Computed values

r²SCAN predicts that Ag4HgSi2S7 [Cc] has a nearest neighbours (Si–S) of 2.09 Å, a nearest neighbours (Ag–S) of 2.48 Å and a nearest neighbours (Hg–S) of 2.49 Å.
r²SCAN gives TmBi2O4Br [P4/mmm] an electron density of states mass of 0.28 m_e, an effective density of conduction states at 300 K of 3.6e+18 per cm³, a distance to the next conduction band of 2.06 eV, a hole mass of 0.96 m_e, a hole density of states mass of 1.9 m_e and an effective density of valence states at 300 K of 6.4e+19 per cm³.
r²SCAN predicts that BaCoUS₃ [Cmcm, no. 63] has an energy above hull of 79 meV/atom, a cohesive energy of 5.21 eV/atom, a density of 6.35 g/cm³ and a formation energy with spin-orbit coupling of -1.693 eV/atom.
r²SCAN gives a Si vacancy neighboring a Si vacancy (VSi–VSi) in 4H-SiC (remark: v_Si–v_Si(0) can rearrange into a lower defect; v_Si–v_Si(-1) can rearrange into a lower defect; the host may rearrange around v_Si–v_Si(-1)) a transition level above valence band (0/-1) of 1.24 eV.